TbZrPt6 (space group Fm-3m, no. 225) was studied in DFT-r2SCAN, where its heat of formation equals -1.11 eV per atom.